DFT results

[Tersoff (force field)] 15R-SiC (space group R3m): unit-cell volume (hexagonal axes) = 302.6 Å³, number of formula units Z = 15
[PBE] marcasite-type RuSb2 (space group Pnnm): unit cell volume (6 atoms) = 133.9 Å³
[BEEF-vdW] CaFe2Si2 (space group Fmmm) (remark: doubtful): volume of the conventional unit cell = 308.1 Å³, number of atoms in the cell = 20
[PBEsol+D3(BJ)] CaZnAsI (space group R-3m): volume of the unit cell (hexagonal axes, 24 atoms) = 600.7 Å³
[rVV10] beta-K2SO4-type thallium(I) selenate: cell volume (28 atoms) = 529.2 Å³, volume per atom = 18.90 Å³
[HSE06] NaCN (sodium cyanide) (space group Imm2, orthorhombic): conventional cell volume (Z = 2) = 98.10 Å³
[PET-OMat-S (machine-learned potential)] Zr7Hf2 (space group P-62m, hexagonal): unit-cell volume (Z = 1) = 208.2 Å³
[LDA] GaBiYN3 (space group P3m1, trigonal): cell volume V (6 atoms) = 78.48 Å³
[r2SCAN] AlGa4As5 (space group I-4, tetragonal): conventional cell volume (20 atoms) = 455.4 Å³, volume per atom = 22.77 Å³
[HSE06] Cu2PbSiS4 (space group P3121, trigonal): volume of the unit cell = 490.1 Å³, number of atoms in the cell = 24
[MACE-MPA-0 (machine-learned potential)] Co2Ni2Ru3 (space group R-3m, rhombohedral): unit cell volume (hexagonal axes, Z = 3) = 261.3 Å³, volume per atom = 12.44 Å³
[r2SCAN+SOC] Zn3AlAu2Sc3 (space group Cm, monoclinic): cell volume = 317.9 Å³, number of formula units Z = 2
[PBE] Al2LuYO6 (space group R3, rhombohedral): unit cell volume (hexagonal axes) = 311.3 Å³, number of atoms in the cell = 30, volume per atom = 10.38 Å³
[r2SCAN+rVV10] tetragonal lithium yttrium fluoride: unit-cell volume (24 atoms) = 282.0 Å³
[r2SCAN+SOC] Sn2CdPbSe4 (space group P2/m, monoclinic): cell volume = 213.6 Å³, number of atoms in the cell = 8, volume per atom = 26.70 Å³
[optB88-vdW] half-Heusler RhZrSb: unit cell volume (12 atoms) = 253.4 Å³
[r2SCAN] YLuO3 (space group P63/mmc, hexagonal): cell volume V (10 atoms) = 146.3 Å³
[r2SCAN] OsTc5Re3Ge (space group Pmn21, orthorhombic): volume of the conventional unit cell = 285.8 Å³, number of atoms in the cell = 20, volume per atom = 14.29 Å³
[r2SCAN] VThB4 (space group Cmmm, orthorhombic): unit-cell volume = 264.7 Å³, number of formula units Z = 4
[r2SCAN] Zr2HfTe3S2 (space group R-3m, rhombohedral): volume of the conventional unit cell (hexagonal axes) = 1279 Å³, number of formula units Z = 6
[r2SCAN+rVV10] CrSeI (space group F-43m): unit cell volume = 1292 Å³, number of formula units Z = 16
[PBEsol] AcLi2BSe3S (space group Cm, monoclinic): volume of the unit cell (Z = 2) = 326.8 Å³
[PBE] GaInSc2O6 (space group R3, rhombohedral): cell volume V (hexagonal axes, 30 atoms) = 354.5 Å³
[HSE06] VAgCs2Se4 (space group Fddd, orthorhombic): unit cell volume = 3183 Å³, number of atoms in the cell = 64